Crystal	Space group	System	Theory	Remark	Result	observed
trigonal Ba3Bi2ZnO9	No. 164	-	r²SCAN	-	R at λ = 450 nm 16 %; R at λ = 550 nm 16 %; R at λ = 633 nm 16 %; R at λ = 650 nm 16 %	-
monoclinic BaBiO3 (111) on top of tetragonal InGaSb2 (112) [zincblende (110)]	-	-	r2SCAN+rVV10	-	interfacial work of separation 1.47 J/m^2; minimum distance across the interface d_min 1.83 Å; dipole potential step across the interface -0.53 eV	-
rhombohedral Ru2RhNi2Ga5	No. 166	-	OFR2	-	cell volume per atom 12.8 Å³/atom	-
orthorhombic YFe2CmO6	No. 26	-	HSE06	-	calculated minimum direct band gap 3.65 eV; calculated electronic band gap Eg with SOC included 3.18 eV	-
monoclinic Ba2CaSnS4	No. 10	holes	r2SCAN + SOC	-	maximum S²σ/τ at 300 K 21 ×10¹⁰ W/(m K² s); maximum S²σ/τ at 600 K 40 ×10¹⁰ W/(m K² s); maximum S²σ/τ at 900 K 46 ×10¹⁰ W/(m K² s)	-
rhombohedral ZnGeAsP	No. 160	at T = 300 K	r²SCAN	-	50% thermal conductivity accumulation frequency 55 cm-1; 90% thermal conductivity accumulation frequency 106 cm-1	-
orthorhombic BaAu2SnTe4	No. 23	-	r²SCAN	-	calculated E_gap 0.36 eV	-
monoclinic Hg3In3As2PSe3	No. 8	+4.5% (010) biaxial strain	PBEsol	-	lowest Γ-point phonon frequency excluding acoustic modes (imaginary reported as negative) 28.87 cm-1	-
triclinic InSe3	No. 1	S substitutional on Se, Wyckoff position 1a at (0.56, 0.9, 0.86), chemical potentials most favourable to the defect	r2SCAN+rVV10 with HSE06 band edges	further charges may be stable	formation energy at the VBM for charge state +1 0.06 eV; formation energy at the VBM for charge state 0 0.13 eV	-
amorphous Hf66Si21Al13 oxynitride with 10% N	-	-	r2SCAN+rVV10	a learned potential made the glass	minimum thermal conductivity κ_min at 300 K from the Cahill model 0.97 W m⁻¹ K⁻¹; κ_min (Cahill-Pohl, high-T limit) 1.1 W m⁻¹ K⁻¹; P-wave velocity VP 5.03 km/s; S-wave velocity 2.66 km/s	-
cubic Ni27AlSi26	No. 221	-	r²SCAN	-	mass density 6.57 g/cm^3; cohesive energy per atom 4.90 eV per atom; density of states at the Fermi level 0.223 per eV per atom	-
monoclinic Sr5As2P6	No. 12	-	r2SCAN + SOC	The undoped crystal's own electrons and holes change the coefficient by 10 μV/K or more up to 10¹⁸ per cm³ at 900 K, and the second set's often at heavier doping and lower temperature too. Those values hang on the gap, and on giving electrons and holes the same relaxation time. r2SCAN usually makes a gap too narrow. HSE06 gives these bands a gap of 1.70 eV	intrinsic electrical conductivity in the most conductive direction divided by the relaxation time at 900 K 0.0042 ×10¹⁸ per Ω m s; undoped σ/τ along the second-best conducting axis at 900 K 0.0033 ×10¹⁸ per Ω m s; relaxation-time-normalized conductivity at 900 K (undoped, third-highest principal value) 0.0021 ×10¹⁸ per Ω m s	-
β-NaFeO2-type cadmium germanium nitride	-	missing N atom, Wyckoff position 4a (0.11, 0.16, 0.42)	HSE06	-	(+3/+1) level relative to the valence band maximum 0.65 eV; (+3/+1) level's depth below the conduction band minimum 1.62 eV; (+1/0) level relative to the valence band maximum 2.25 eV; (+1/0) level's depth below the conduction band minimum 0.02 eV	-
rhombohedral TlYS2	No. 166	-	r2SCAN+rVV10	-	bulk elastic modulus 53 GPa	-
orthorhombic LiMn9Ge8Te18	No. 65	-	r²SCAN	-	cell volume per atom 28.2 Å³/atom	-
rhombohedral Sr9Ni7O21	No. 167	at T = 300 K	r2SCAN+U	-	50% thermal conductivity accumulation frequency 47 cm-1; 90% thermal conductivity accumulation frequency 99 cm-1	-
SnNb3(PO4)6	R3	-	r²SCAN	-	effective mass of conduction electrons within the a–b plane 3.9 m0; electron effective mass along c 4.4 m0	-
CeFe4B4	P42/n	-	r²SCAN	-	cell volume per atom 10.6 Å³/atom	-
tetragonal dimolybdenum nitride	-	dilute Mn solute	r²SCAN	it replaces Mo; with a chemical potential of 0.0 eV for the replaced atom	solution energy relative to the elemental solute -0.22 eV	-
(10-11) hexagonal Sc2(HPO3)3 surface	No. 176	terminated by H over O and ScPO2	r²SCAN	-	surface energy 0.38 J/m^2	-
Zr3Ru5Si2	P4/mbm	-	r²SCAN	-	bare plasma frequency ωpl 1.67 eV; square root of the mean-square Fermi velocity 3.23 ×10⁵ m/s; ρ0λ product 60.1 ×10⁻¹⁶ Ω m²; minimum plasma energy ħω_p 1.34 eV; Drude plasma energy (maximum over directions) 2.20 eV; product of resistivity and electron mean free path along the most favourable axis 35.3 ×10⁻¹⁶ Ω m²	-
BiVS2	P-1	-	r²SCAN	-	V–S nearest-neighbor distance 2.39 Å; Bi–S nearest-neighbor distance 2.77 Å	-
tetragonal SrNiRuAs2	No. 119	-	r2SCAN + SOC	-	μ_orb of Ru (spins ∥ c) -0.014 Bohr magnetons; orbital magnetic moment of nickel with spins along the a axis 0.003 Bohr magnetons; orbital magnetic moment of ruthenium with spins along the a axis -0.002 Bohr magnetons	-
CaCu(AsO4)(OH)	P212121	-	r²SCAN	-	H–O nearest-neighbor distance 0.99 Å; As–O nearest-neighbor distance 1.68 Å; Cu–O nearest-neighbor distance 1.89 Å; Ca–O nearest-neighbor distance 2.38 Å	-
alpha-tantalum hemicarbide	No. 164	-	r2SCAN+rVV10	-	E_form -0.72 eV per atom	formation enthalpy = -210 kJ/mol (298.15 K)
Cu2CdSnTe4	I-42m	-	r2SCAN+rVV10	-	E_form -0.24 eV per atom	-
hexagonal ordered W0.5Mo0.5Se2	No. 187	Mo self-interstitial, Δμ at the growth limit of lowest defect ΔHf	r2SCAN+rVV10 with HSE06 band edges	further charges may be stable	formation energy with the Fermi level at midgap 4.25 eV	-
tetragonal ordered AlP0.8As0.2	No. 119	under uniaxial strain of -3.6% in the [100] direction	PBEsol	-	lowest Γ-point phonon frequency excluding acoustic modes (imaginary reported as negative) 79.98 cm-1; lattice thermal conductivity at 300 K, averaged over x, y and z 38.39 W m⁻¹ K⁻¹; lattice thermal conductivity κ⊥ (normal to c) at 300 K 44.49 W m⁻¹ K⁻¹; average lattice thermal conductivity of the isotopically pure crystal at 300 K 38.39 W m⁻¹ K⁻¹	-
tetragonal silver aluminum telluride	No. 122	-	Boltzmann equation in r2SCAN+rVV10	-	off-diagonal fraction κOD/κL at 300 K (BTE, r2SCAN) 5.58 %; max-to-min anisotropy ratio of the phonon thermal conductivity at 300 K from r²SCAN BTE calculations 1.11; minimum principal component of κph(300 K) from the BTE at the r²SCAN level 1.43 W m⁻¹ K⁻¹; mean relative phonon linewidth at 300 K (dispersion-corrected r2SCAN) 2.7 %; orientation-averaged phonon thermal conductivity at 300 K from r²SCAN Boltzmann transport calculations 1.53 W m⁻¹ K⁻¹	-
rhombohedral K4IO6	No. 167	-	r²SCAN	-	μ_0M_s 0.060 T; spin polarisation P(EF) -100 %	-
rhombohedral Ba3Dy4O9	No. 155	-	r²SCAN	-	axial strain εa (%) at a volume strain of 1% 0.32; per cent change in c-axis length for a unit-cell volume change of 1 per cent 0.35	-
tetragonal ScPd2In7	No. 139	-	r²SCAN	-	bare plasma frequency ωpl 5.06 eV; square root of the mean-square Fermi velocity 8.33 ×10⁵ m/s; ρ0λ product 17.5 ×10⁻¹⁶ Ω m²; minimum plasma energy ħω_p 3.99 eV; Drude plasma energy (maximum over directions) 5.52 eV; product of resistivity and electron mean free path along the most favourable axis 14.9 ×10⁻¹⁶ Ω m²	-